Calculated properties

[r2SCAN+D3(BJ)] Ti4TaNbP2 (Amm2): unit cell volume = 243.5 Å³, number of formula units Z = 2
[r2SCAN+rVV10] PtGa2S4 (C2/m, No. 12): volume of the conventional unit cell (14 atoms) = 284.8 Å³
[r2SCAN meta-GGA] Ba4ZnO (C2/m, No. 12): unit cell volume = 991.9 Å³, number of atoms in the cell = 24, volume per atom = 41.33 Å³
[r2SCAN meta-GGA] Y2TiAl (Pmma, No. 51): unit cell volume = 199.4 Å³, number of formula units Z = 2
[r2SCAN meta-GGA] BeSi2As2 (I-4m2, No. 119): conventional cell volume = 383.6 Å³, number of formula units Z = 4, volume per atom = 19.18 Å³
[GFN1-xTB (tight binding)] Pb6CdZnSe8 (P2/m, No. 10): volume of the conventional unit cell (16 atoms) = 405.9 Å³, volume per atom = 25.37 Å³
[GGA-PBE] SrPdGe (P2_13, No. 198): conventional cell volume = 299.0 Å³, number of formula units Z = 4, volume per atom = 24.92 Å³
[r2SCAN+D3(BJ)] Ba2Ta2O7 (Imma): cell volume V = 647.4 Å³, number of atoms in the cell = 44
[r2SCAN+rVV10] HfP2Se6 (P-31c, No. 163): volume of the conventional unit cell (18 atoms) = 487.8 Å³
[r2SCAN meta-GGA] AuGaO2 (P6_3/mmc, No. 194): cell volume V = 96.20 Å³, number of formula units Z = 2, volume per atom = 12.03 Å³
[r2SCAN+rVV10] NiCuAuSe (Pm, No. 6): unit cell volume (16 atoms) = 240.6 Å³, volume per atom = 15.04 Å³
[GGA-PBEsol] Sc2HfCdC (P4/mmm, No. 123): volume of the conventional unit cell = 90.17 Å³, number of atoms in the cell = 5, volume per atom = 18.03 Å³
[PET-OMat-S (machine-learned potential)] ilmenite-type LiAsO3 (R-3, No. 148): unit cell volume (hexagonal axes, Z = 6) = 299.3 Å³, volume per atom = 9.977 Å³
[SCAN] AlB2-type LuB2: unit-cell volume = 33.12 Å³, number of formula units Z = 1
[r2SCAN meta-GGA] BaHfN2 (P4/nmm): cell volume (8 atoms) = 143.4 Å³
[r2SCAN meta-GGA] Rh3P (Cmcm, No. 63): unit cell volume = 223.5 Å³, number of atoms in the cell = 16
[GGA-PBEsol] Bi3Sb2Te5 (R-3m, No. 166): unit cell volume (hexagonal axes) = 931.7 Å³, number of formula units Z = 3, volume per atom = 31.06 Å³
[r2SCAN meta-GGA] Hf2TaC3 (P-3m1, No. 164): unit cell volume (6 atoms) = 71.82 Å³
[optB86b-vdW] Y4NO3 (Pm-3m): cell volume (8 atoms) = 110.8 Å³
[GGA-PBEsol] TlHgInBr6 (P312): cell volume = 306.0 Å³, number of atoms in the cell = 9, volume per atom = 34.00 Å³
[r2SCAN meta-GGA] BaCu2Bi2 (P4/nmm, No. 129): unit-cell volume = 256.3 Å³, number of formula units Z = 2
[r2SCAN meta-GGA] Sc2CoGa (P4/mmm): unit cell volume (4 atoms) = 69.08 Å³
[rev-vdW-DF2] GeBi2S2Te2 (R3m, No. 160): cell volume V (hexagonal axes, Z = 3) = 595.4 Å³
[optB86b-vdW] Rb2PdS2 (Immm, No. 71): unit cell volume = 259.2 Å³, number of formula units Z = 2
[r2SCAN+rVV10] Cr4Sb2P3 (C2/m, No. 12): volume of the conventional unit cell (Z = 2) = 317.9 Å³
[BEEF-vdW] MoW7 (P4/mmm): unit cell volume = 129.3 Å³, number of atoms in the cell = 8
[rev-vdW-DF2] Cd2SSe (P4/mmm, No. 123): volume of the conventional unit cell (4 atoms) = 87.25 Å³, volume per atom = 21.81 Å³
[GGA-PBE] Zr7Ni6B8 (P6/m): cell volume = 253.7 Å³, number of atoms in the cell = 21
[PET-OMAD-S+D3(BJ) (machine-learned potential)] Al2Se3 (Pna21): unit cell volume (40 atoms) = 825.7 Å³
[r2SCAN+rVV10] ZnAlAsS (Pmn2_1, No. 31): unit-cell volume = 167.8 Å³, number of formula units Z = 2
[r2SCAN meta-GGA] Cu2HgSiSSe3 (Cm, No. 8): unit cell volume = 346.4 Å³, number of formula units Z = 2
[PET-MAD-S 1.6 (machine-learned potential)] HfZrNb2Ga2 (P4/mmm, No. 123): cell volume V = 226.2 Å³, number of formula units Z = 2